Crystal; Symmetry; System; Functional; Remark; Result; experiment
CsAuO; I4/mmm, no. 139; -; r²SCAN+rVV10 shifted to the HSE06 gap; -; "computed absorption edge offset above E_g 0.88 eV; direct absorption onset at α = 10 μm⁻¹ 3.92 eV; direct optical absorption coefficient α at λ = 589 nm 0.00 per μm; ideal solar cell efficiency for a 0.5 μm thick absorber with direct absorption only 1.4 %"; -
WMoSe2S2; P-3m1, no. 164; temp. 600 K; r²SCAN+rVV10; -; "median phonon MFP for thermal transport 100 nm; median v_g (heat carriers) 2.9 km/s; median τ_ph (heat carriers) 26 ps"; -
MgSnPSb; I212121, no. 24; -; DFT (r2SCAN); -; heat of formation -0.27 eV per atom; -
tarbuttite (zinc hydroxyphosphate); -; electron carriers; r²SCAN + spin-orbit coupling; -; "highest power factor normalised by the relaxation time at 300 K 2.7 ×10¹⁰ W/(m K² s); highest power factor normalised by the relaxation time at 600 K 7.6 ×10¹⁰ W/(m K² s); highest power factor normalised by the relaxation time at 900 K 14 ×10¹⁰ W/(m K² s)"; -
LiB6C; Amm2, no. 38; -; DFT (r2SCAN); -; "powder d_eff 1.35 pm/V; max. d_SHG (all polarizations parallel) 1.88 pm/V; Miller's delta 0.006 pm/V"; -
Ba2Nb2O7; Cmc21, no. 36; -; r²SCAN with HSE06 band edges; -; Fermi-level limit for hole doping measured upward from the top of the valence band 1.76 eV; -
InS (indium monosulfide); Pnnm, no. 58; -; r²SCAN shifted to the HSE06 gap; -; "computed absorption edge offset above E_g 0.34 eV; direct absorption onset at α = 10 μm⁻¹ 2.77 eV; direct optical absorption coefficient α at λ = 589 nm 0.00 per μm; ideal solar cell efficiency for a 0.5 μm thick absorber with direct absorption only 9.7 %"; -
SmMnB4; Pbam, no. 55; -; DFT (r2SCAN); -; "B–B nearest-neighbor distance 1.71 Å; distance between the nearest manganese and boron atoms 2.27 Å; distance between the nearest samarium and boron atoms 2.65 Å"; -
Tl2PaTaO6; Fm-3m, no. 225; -; DFT (r2SCAN); -; "electron occupation of the 6s subshell per thallium atom 1.8; mean energy of the filled thallium 6s states measured from the valence band edge -3.10 eV; electron occupation of the 6p subshell per thallium atom 0.5; mean energy of the filled thallium 6p states measured from the valence band edge -3.60 eV; electron occupation of the 6d subshell per protactinium atom 1.7; mean energy of the filled protactinium 6d states measured from the valence band edge -4.51 eV"; -
Ir3Bi2S2; R-3m; -; DFT-PBEsol; -; resistivity of a square wire of width 8 nm at 300 K 58.2 μΩ·cm; -
Ba2ZrTiO6; Fm-3m, no. 225; p-type carriers; HSE06 + spin-orbit coupling; -; "Seebeck coefficient at 600 K and a carrier concentration of 1e+18 cm⁻³ 814 μV K⁻¹; Seebeck coefficient at 600 K and a carrier concentration of 1e+19 cm⁻³ 616 μV K⁻¹; Seebeck coefficient at 600 K and a carrier concentration of 1e+20 cm⁻³ 417 μV K⁻¹; Seebeck coefficient at 600 K and a carrier concentration of 1e+21 cm⁻³ 222 μV K⁻¹"; -
LuHCl; R-3m; -; HSE06 + spin-orbit coupling; -; "a-axis electrical conductivity per relaxation time σ/τ of the undoped material at 300 K 77 ×10¹⁸ per Ω m s; a-axis electrical conductivity per relaxation time σ/τ of the undoped material at 600 K 79 ×10¹⁸ per Ω m s; a-axis electrical conductivity per relaxation time σ/τ of the undoped material at 900 K 82 ×10¹⁸ per Ω m s; conductivity-to-relaxation-time ratio (undoped, c direction, 300 K) 3.3 ×10¹⁸ per Ω m s; conductivity-to-relaxation-time ratio (undoped, c direction, 600 K) 2.5 ×10¹⁸ per Ω m s; conductivity-to-relaxation-time ratio (undoped, c direction, 900 K) 2.0 ×10¹⁸ per Ω m s"; -
Ag4Cd4Ga3AlTe6Se6; P2, no. 3; -; DFT (r2SCAN); -; computed energy band gap 0.88 eV; -
Au6ZnSb; C2/m, no. 12; -; DFT (r2SCAN); -; computed energy band gap 0.00 eV; -
Cs2CdMnBr6; R-3m, no. 166; -; r²SCAN+U+rVV10; -; computed E_g^dir 2.60 eV; -
Tl2PbCr2O8; R-3m, no. 166; electron carriers; r²SCAN + spin-orbit coupling; -; "Seebeck coefficient at 300 K and a carrier concentration of 1e+18 cm⁻³ -597 μV K⁻¹; Seebeck coefficient at 300 K and a carrier concentration of 1e+19 cm⁻³ -399 μV K⁻¹; Seebeck coefficient at 300 K and a carrier concentration of 1e+20 cm⁻³ -203 μV K⁻¹; Seebeck coefficient at 300 K and a carrier concentration of 1e+21 cm⁻³ -45 μV K⁻¹"; -
γ-GeSe; P63mc; holes; r²SCAN + spin-orbit coupling; The undoped crystal's own electrons and holes change the coefficient by 10 μV/K or more up to 10¹⁹ per cm³ at 300 K, up to 10²⁰ at 600 K and up to 10²⁰ at 900 K, and the second set's often at heavier doping and lower temperature too. Those values, of which some even have their sign reversed, hang on the gap, and on giving electrons and holes the same relaxation time. r2SCAN usually makes a gap too narrow. HSE06 gives these bands a gap of 0.21 eV; "highest power factor normalised by the relaxation time at 300 K 4.1 ×10¹⁰ W/(m K² s); highest power factor normalised by the relaxation time at 600 K 10 ×10¹⁰ W/(m K² s); highest power factor normalised by the relaxation time at 900 K 17 ×10¹⁰ W/(m K² s)"; -
cubic gallium phosphide; -; defect pair of silicon incorporated on the gallium sublattice and a hydrogen interstitial (Si_Ga–H_i); hybrid DFT (HSE06); -; "metastable ε(2+/+) − E_v 1.14 eV; metastable E_c − ε(2+/+) 1.10 eV; metastable ε(+/0) − E_v 0.02 eV; metastable E_c − ε(+/0) 2.21 eV"; -
In2SiS; R-3m, no. 166; -; DFT (LDA); -; "D(E) averaged from about 0.2 eV below to about 0.2 eV above E_F 0.435 states/eV per atom; average Fermi velocity 7.698 10⁵ m/s"; -
Hg3BeTe4; I-42m, no. 121; -; r²SCAN+rVV10; -; computed E_g^dir (with SOC) 0.20 eV; -
zinc-blende BeS; F-43m; -; DFT (r2SCAN); -; "a-axis lattice constant 4.873 Å; theoretical density 2.358 g/cm3; average nearest-neighbor distance 2.110 Å; minimum first-shell coordination distance d_min of Be 2.110 Å; longest Be bond length in the first coordination shell 2.110 Å"; a = 4.865 Å (sphalerite, 298 K), density = 2.36 g/cm³ (cubic, 298 K)
KBeSb; P63/mmc, no. 194; -; hybrid DFT (HSE06); -; heat of formation -0.31 eV per atom; -
rutile-type zirconia; -; -; DFT (r2SCAN); -; net magnetic moment μ 0.00 μ_B/atom; -
interface between TiGe2 and c-BN(001); -; -; r²SCAN with HSE06 band edges; this method failed its lab check; "electron barrier height 3.54 eV; hole barrier height 2.25 eV"; -